{"formula": "NaLaCdO3", "sg": "Imm2, orthorhombic", "xc": "HSE", "total spin moment [μB/formula unit]": 0.00}
{"formula": "CuSeO4", "sg": "Pnma", "xc": "r²SCAN", "total spin moment [μB/formula unit]": 0.00}
{"formula": "RuTe2", "sg": "P-31m, trigonal", "xc": "r²SCAN", "total spin moment [μB/formula unit]": 0.00}
{"formula": "BaMn3O7", "sg": "Pmmn, orthorhombic", "xc": "r²SCAN", "total spin moment [μB/formula unit]": 0.00}
{"formula": "LaPtSb", "sg": "F-43m", "xc": "HSE", "total spin moment [μB/formula unit]": 0.00}
{"formula": "Hf4BN3", "sg": "P63/mmc", "xc": "r²SCAN", "total spin moment [μB/formula unit]": 0.00}
{"formula": "TmNi2B2C", "sg": "I4/mmm, tetragonal", "xc": "GGA-PBE", "remark": "4f moments left out", "total spin moment [μB/formula unit]": 0.00}
{"formula": "Sr3AlAs3", "sg": "Cmce, orthorhombic", "xc": "r²SCAN", "total spin moment [μB/formula unit]": 0.00}
{"formula": "Ca26MnO27", "sg": "Fm-3m, cubic", "xc": "r2SCAN0", "remark": "the magnetic order is undecided", "total spin moment [μB/formula unit]": 5.00}
{"formula": "Ca3MnReSe7", "sg": "I4mm, tetragonal", "xc": "LDA", "remark": "another spin order may be lower", "total spin moment [μB/formula unit]": 4.00}
{"formula": "BaIr2Sn2", "sg": "P2_1/c, monoclinic", "xc": "r²SCAN", "total spin moment [μB/formula unit]": 0.00}
{"formula": "CrSi", "sg": "Pm-3m, cubic", "xc": "SCAN", "remark": "another spin order may be lower", "total spin moment [μB/formula unit]": 1.92}
{"formula": "Y3Fe5O12", "sg": "Ia-3d, cubic", "xc": "GGA-PBEsol", "total spin moment [μB/formula unit]": 5.0}
{"formula": "Cu2Cr3TaS8", "sg": "R-3m", "xc": "HSE", "remark": "not the ground state", "total spin moment [μB/formula unit]": 9.00}
{"formula": "BiAsSe2S", "sg": "R3m, rhombohedral", "xc": "rev-vdW-DF2", "total spin moment [μB/formula unit]": 0.00}
{"formula": "α-MoGe2", "xc": "r2SCAN+rVV10", "total spin moment [μB/formula unit]": 0.00}